Computed values

Formula, Space group, Theory, Remark, Result
rhombohedral MgGaInO4, R3m, SevenNet-0 (machine-learned potential), -, volume of the conventional unit cell (hexagonal axes) 253.0 Å³; number of formula units Z 3; volume per atom 12.05 Å³
orthorhombic W14NbTa, Cmmm, DFT-r2SCAN, -, cell volume V 515.8 Å³; number of atoms in the cell 32
orthorhombic Ag2U, Cmcm, SevenNet-0 (machine-learned potential), -, conventional cell volume (12 atoms) 273.8 Å³
TiWFe4Al2, I41/amd, DFT-r2SCAN, -, volume of the unit cell 385.9 Å³; number of formula units Z 4
hexagonal Zn3LaP3, P63/mmc, DFT-PBE, -, volume of the unit cell (Z = 2) 290.9 Å³
HfTi4Cu8Al3, Pm-3m, DFT-PBEsol, -, conventional cell volume 220.5 Å³; number of atoms in the cell 16
monoclinic Sn2Mg2P3Sb, C2, r²SCAN0+SOC, -, unit cell volume 427.1 Å³; number of atoms in the cell 16; volume per atom 26.69 Å³
zinc-blende AlAs, F-43m, DFT-PBE, -, unit cell volume 188.4 Å³; number of formula units Z 4
cubic ZnMn, Pm-3m, DFT-r2SCAN, doubtful, conventional cell volume 28.84 Å³; number of atoms in the cell 2
monoclinic NaBPO4F, Cc, DFT-r2SCAN, -, unit-cell volume 382.4 Å³; number of formula units Z 4; volume per atom 11.95 Å³
rhombohedral TaLaSr2O6, R-3, DFT-PBEsol, -, cell volume V (hexagonal axes) 450.0 Å³; number of formula units Z 3
triclinic IrSi3P3, P1, DFT-r2SCAN, -, conventional cell volume 116.8 Å³; number of atoms in the cell 7
GaSiO3, P43212, DFT-r2SCAN, -, unit cell volume (Z = 8) 616.8 Å³
SnSiGe2, P-4m2, DFT-r2SCAN, -, cell volume 99.10 Å³; number of formula units Z 1
BaCaAsI, Pmm2, DFT-r2SCAN, -, unit cell volume (Z = 1) 192.1 Å³
trigonal Ir2SrP2, P3221, PBEsol+U, -, volume of the conventional unit cell 275.1 Å³; number of formula units Z 3
orthorhombic Al5Cu4Ir3, Cmm2, DFT-PBEsol, -, unit-cell volume (24 atoms) 325.5 Å³
monoclinic Cd2MgTeS2, Cc, DFT-PBEsol, doubtful: it relaxed to a cell whose proportions differ from the given one's by over 8%, unit cell volume 644.4 Å³; number of atoms in the cell 24
orthorhombic InMg3N3, Pnma, DFT-r2SCAN, -, unit-cell volume (Z = 4) 362.0 Å³
tetragonal HgK2SiO4, I-4, DFT-r2SCAN, -, unit cell volume 254.1 Å³; number of formula units Z 2
NaCu4S4, P-3m1, DFT-r2SCAN, -, unit-cell volume (Z = 2) 306.5 Å³; volume per atom 17.03 Å³
Y2Ni4In3, P-3m1, DFT-PBEsol, -, unit cell volume (9 atoms) 155.5 Å³
trigonal zinc sulfide, P3m1, DFT-r2SCAN, -, unit cell volume 391.0 Å³; number of atoms in the cell 20
Tl3BiSe4, I4/mmm, OFR2, -, unit cell volume (Z = 2) 438.2 Å³; volume per atom 27.39 Å³